Calculated properties

* orthorhombic La<sub>2</sub>ScAl<sub>3</sub>O<sub>9</sub> in Cmmm: DFT (PBE) cell volume V 317.3 Å³, number of formula units Z 2
* half-Heusler ErPdBi: SCAN conventional cell volume 285.8 Å³, number of formula units Z 4
* ordered PdI0.5Cl1.5 in P1, No. 1: r2SCAN+rVV10 unit cell volume 147.5 Å³, number of atoms in the cell 6
* tetragonal TaAu<sub>6</sub>Sb in P4/mmm: HSE12s volume of the unit cell 148.7 Å³, number of formula units Z 1
* RuCu2Ti in F-43m: PET-OMat-S (machine-learned potential) unit cell volume 215.8 Å³, number of formula units Z 4
* orthorhombic MnBiS<sub>2</sub>Cl in Pnma: DFT (r2SCAN) (remark: not the ground state) unit cell volume 454.8 Å³, number of atoms in the cell 20, volume per atom 22.74 Å³
* tetragonal NaAlTe<sub>2</sub> in I4/mcm: hybrid DFT (HSE06) unit-cell volume (16 atoms) 466.6 Å³
* monoclinic Cu<sub>3</sub>Ni<sub>3</sub>Sn<sub>2</sub> in Pm: DFT (r2SCAN) cell volume V 105.6 Å³, number of atoms in the cell 8
* hexagonal Ni<sub>3</sub>Sn in P6<sub>3</sub>/mmc: DFT-LDA unit cell volume (8 atoms) 96.45 Å³
* VHfZrNbO8 in I-4, No. 82: DFT (PBEsol) volume of the conventional unit cell (24 atoms) 255.4 Å³
* orthorhombic NiCu<sub>2</sub>Sn in Amm2: DFT (PBEsol) unit-cell volume 212.3 Å³, number of formula units Z 4, volume per atom 13.27 Å³
* zinc(II) selenide: DFT-LDA unit cell volume 172.3 Å³, number of formula units Z 4, volume per atom 21.54 Å³